Computed values

cubic WCo2 in Fd-3m, cubic by SevenNet-0 (machine-learned potential) → conventional cell volume (Z = 8) 292.1 Å³
CaIr2Si2 in I4/mmm by r2SCAN → volume of the conventional unit cell (10 atoms) 166.6 Å³, volume per atom 16.66 Å³